- Na3MgIn4 in P4/mmm: DFT (r2SCAN) calculated band gap 0.00 eV